| Compound | Space group | System | Functional | Remark | Result |
|---|---|---|---|---|---|
| irarsite (IrAsS) | P213 | - | PBE0 | - | calculated direct gap Eg,dir 3.812 eV |
| quartz-type BAsO4 | #152 | - | r2SCAN | - | maximum Pockels coefficient r_max 0.95 pm/V; maximum n³r 5.00 pm/V; max. EO figure of merit n³r/εr (εr parallel to the field) 0.77 pm/V |
| MgCr3O9 | Cc | - | r2SCAN+U shifted to the HSE06 gap | - | static refractive index n(0) 2.11; optical permittivity ε_opt 4.43; real part of the complex refractive index at 589 nm 2.39; long-wavelength Δn 0.094; birefringence at 589 nm 0.283; photon energy hν at the 1 per micron onset of direct absorption 2.26 eV |
| TiSnPtS6 | P3m1 | - | r2SCAN | - | electron band mass 0.94 m_e |
| orthorhombic Zn3Ho(1 0 0) surface | #62 | outermost layer Zn, subsurface Zn | r2SCAN | - | work function φ 4.05 eV |
| Ca3AgHf3F20 | P63/m | - | r2SCAN | - | minimum hafnium–fluorine bond distance d_min 1.99 angstrom; minimum silver–fluorine bond distance d_min 2.11 angstrom; minimum calcium–fluorine bond distance d_min 2.21 angstrom |
| tetragonal SnNi5Ge | #123 | Si substitutional on Ge (Si_Ge), 1 of 4 replaced | PBEsol | doubtful: the average over energy may be far from the value at the Fermi level itself, and can even change the other way | N(E) within ~0.4 eV of EF 0.455 states/eV per atom |
| Mg2HfZn6 | Immm | - | r2SCAN | - | N(EF) including spin-orbit coupling 0.33 per eV per atom; cohesion energy calculated with SO coupling 2.13 eV atom⁻¹ |
| cubic ZnMg3Te4 | #215 | - | G0W0 with the Wannier-Mott model (from r2SCAN) | with the binding by the Wannier-Mott model | calculated Eg^opt (G0W0+BSE) 3.43 eV; lowest direct exciton energy (G0W0+BSE) 3.43 eV |
| Ti2PtCu2AuZn2 | P-4m2 | - | r2SCAN | - | density of electronic states at εF 0.64 per eV per atom |
| monoclinic InPd2Sr2 | #15 | - | r2SCAN | - | formation energy -0.71 eV atom⁻¹ |
| monoclinic BaIn2P4O14 | #15 | hole carriers | r2SCAN+SOC | The holes are so heavy that they may hop rather than move in bands, which the calculation assumes | Seebeck coefficient at 600 K and a carrier concentration of 1e+18 cm⁻³ 764 uV/K; Seebeck coefficient at 600 K and a carrier concentration of 1e+19 cm⁻³ 566 uV/K; Seebeck coefficient at 600 K and a carrier concentration of 1e+20 cm⁻³ 367 uV/K; Seebeck coefficient at 600 K and a carrier concentration of 1e+21 cm⁻³ 168 uV/K |
| D022 Pd3Ta | #139 | - | HSE06 | - | N(E) within ~0.2 eV of EF 0.273 states/eV per atom; avg. Fermi velocity vF 6.835 10⁵ m/s |
| Hf4Ni3Pd | Pmm2 | - | r2SCAN | - | unscreened Drude ħω_p 3.53 eV; minimum Drude plasma frequency over polarization directions 3.29 eV; lowest plasmon energy ħω_pl 14.80 eV; −Re(ε)/Im(ε) at a wavelength of 633 nm 0.00; absorptance averaged over the solar spectrum in the opaque limit 41 %; visible light transmittance of a 10 nm film 25 % |
| rhombohedral Sr3GeN3 | #148 | - | r2SCAN | - | highest polar LO phonon frequency 609 cm-1 |
| orthorhombic Li2GeIrO6 | #17 | - | r2SCAN | - | formation energy -1.53 eV atom⁻¹ |